Calculated properties

Compound	Space group	System	Method	Fractional four-phonon scattering rate Γ4/Γ_tot of heat-carrying phonons at 300 K from the HSE06 Boltzmann transport equation (BTE) [%]	Phonon mean free path at which the normalized cumulative κL reaches 0.5 (BTE with HSE06, T = 300 K) [nm]
Zn2NiSeO6	R3, No. 146	temperature: 300, grain: 20	HSE	9.0	41.9